Computed values

A random alloy of Mn0.25Co0.75B (Pnma) was studied in r²SCAN, where its formation energy from the elements equals -0.3 eV atom⁻¹.
Within HSE, KCr5Te8 (C2/m, no. 12) is found to have a theoretical single-spin-channel band gap of 1.40 eV.
Within r²SCAN+D3(BJ), BTe3O3F15 (P63/m, no. 176) (biaxially strained by +3% in the (0001) plane) is found to have a theoretical bandgap of 5.0 eV.
Within r²SCAN+U+rVV10, RbCdCo2Br8 (R-3, no. 148) is found to have a formation energy from the elements of -0.8 eV atom⁻¹.